Calculated properties

We ran r2SCAN+rVV10 on HfTi2O6 (P21/c) and found that its unit-cell volume is 817.9 Å³, its number of atoms in the cell is 72 and its volume per atom is 11.36 Å³.
When tetragonal Ag1 Sn2 (I4/mmm) is calculated with PET-MAD-S 1.6 (machine-learned potential), the unit cell volume (Z = 2) is 140.2 Å³.
We ran DFT-HSE06 on Rb3K2AgBiSb (R3m) and found that its volume of the conventional unit cell (hexagonal axes) is 984.3 Å³, its number of formula units Z is 3 and its volume per atom is 41.01 Å³.
We ran SCAN on CdHgTe2 (R3m) and found that its unit cell volume (hexagonal axes) is 828.5 Å³, its number of atoms in the cell is 24 and its volume per atom is 34.52 Å³.